Simulation summary

DFT (r2SCAN) run on ScPd15Cu4 (P4/mmm) finished: average Bader charge of Sc = 1.67 e, average Bader charge of Pd = -0.19 e, average Bader charge of Cu = 0.31 e